Simulation summary

| Formula | Space group | Case | Functional | Remark | Result | observed |
|---|---|---|---|---|---|---|
| Cu₂HfTe₃ | C2/m | - | HSE06 + spin-orbit coupling | - | undoped Seebeck coefficient (300 K) 237 μV/K; undoped Seebeck coefficient (600 K) 77 μV/K; undoped Seebeck coefficient (900 K) 26 μV/K | - |
| LaPd₃(100)/PbSe(100) stack | - | - | r2SCAN+rVV10 | this method failed a lab check: work of separation | work of separation 1.62 J/m² | - |
| Ag₂In₂Te₃S | C2 | S monovacancy (V_S), optimal growth conditions for forming the defect | r2SCAN+rVV10 with HSE06 band edges | - | formation energy with Fermi level at valence band top (charge +2) 1.19 eV; formation energy with Fermi level at valence band top (charge 0) 1.09 eV; formation energy with Fermi level at valence band top (charge -1) 2.10 eV; formation energy with Fermi level at valence band top (charge -2) 3.34 eV | - |
| CaMgPtGa2 | Imm2 | - | r2SCAN | - | resistivity times mean free path along worst axis 12.4 ×10⁻¹⁶ Ω m² | - |
| InGa₅AlAs₇ | R3m | neutral Ga monovacancy (V_Ga) (site 1 of 5), 42-atom simulation cell, with respect to the elemental phases | vdW-DF-cx | doubtful: it includes the strain energy of another functional's geometry | defect formation energy 3.19 eV | - |
| modified-fluorite RuO₂ | - | - | revTPSS | - | bulk modulus 302 GPa | bulk modulus = 399 GPa (cubic Pa-3) |
| SrSb₂O₆(10-11) covered by YAlO₃(001) | - | - | r2SCAN+rVV10 with HSE06 band edges | - | valence offset (film less substrate) 1.22 eV; conduction offset (film less substrate) 3.72 eV | - |
| FeSb₂F₈ | P-1 | - | r2SCAN+U+rVV10 shifted to the HSE06 gap | - | onset of direct absorption at 1 per μm 5.54 eV; theoretical onset above band gap 1.62 eV; onset of direct absorption at 10 per μm 5.62 eV; direct absorption at 589 nm 0.00 per μm; efficiency of an ideal solar cell 0.5 μm thick by direct absorption 0.0 % | - |
| In₅AlP₆ | Pm | under biaxial strain of +2.25% in the (010) plane | r2SCAN | - | volume 25.5 Å³ per atom | - |
| Sc₂C | P-3m1 | - | rev-vdW-DF2 | - | density 3.19 g/cm³; energy above competing phases 38 meV/atom; states at Fermi level 0.98 per eV per atom | - |
| NaCdScF6 | P42nm | - | r2SCAN | - | electron mass (in the ab plane) 0.70 m_e; electron mass (along c) 0.69 m_e | - |
| LaRhCu | P-6m2 | - | r2SCAN | - | volume 21.0 Å³ per atom | - |